First-principles data

Mg2CrN3 (Cmc21) by DFT-r2SCAN => formation energy -0.85 eV per atom
Ni4Rh3 (I4/mmm) by DFT-r2SCAN => ε′(633 nm) -20, imaginary permittivity ε″ at 633 nm 25